Simulation summary

DFT (r2SCAN) gives barium strontium yttrium oxide (Ba₂SrYO₄) [P2/m] a cell volume V (8 atoms) of 142.4 Å³. r²SCAN+rVV10 predicts that RbKGe2Cl6 [P21/c] has a cell volume V of 1141 Å³ and a number of atoms in the cell of 40. DFT (r2SCAN) gives Y-124 (Y-124) a cell volume V of 402.9 Å³, a number of atoms in the cell of 30 and a volume per atom of 13.43 Å³. r²SCAN+rVV10 gives sodium indium plutonium bromide (NaIn₂PuBr₆) [R3] a cell volume V (hexagonal axes) of 1027 Å³ and a number of atoms in the cell of 30. r²SCAN+rVV10 predicts that SnBi2Sb2 [P3m1] has a cell volume V (Z = 3) of 470.6 Å³. DFT-PBE gives YSc₃ intermetallic [P6₃/mmc] a cell volume V of 213.1 Å³ and a number of atoms in the cell of 8. rVV10 predicts that SiGeS₂Se₂ [P2₁] has a cell volume V of 311.5 Å³ and a number of formula units Z of 2. hybrid DFT (HSE06) predicts that yttrium lutetium vanadium oxide (YLuV₂O₈) [I4̄m2] has a cell volume V of 312.6 Å³, a number of atoms in the cell of 24 and a volume per atom of 13.02 Å³.